DFT results

Formula & Space group & System & Method & Result \\
\hline
P7Rb3S25Ti3 & P6_3, hexagonal & neutral vacant S site, site 2b at 1/3 2/3 0.79, S-rich & r²SCAN+rVV10 & defect formation energy (no ionic relaxation) 0.94 eV; ΔM_tot 0.0 Bohr magnetons \\
InK3Sb2 & Ibam, orthorhombic & - & r²SCAN+rVV10 & Sb 5s-band center vs. VBM (occupied states) -8.01 eV; Sb 5p orbital occupancy per atom 4.2; Sb 5p-band center vs. VBM (occupied states) -0.96 eV \\